Simulation summary

formula  space group  functional  bulk modulus B [GPa]
ordered Mg0.75Zn0.25O  Pm-3m  DFT (PBEsol)  168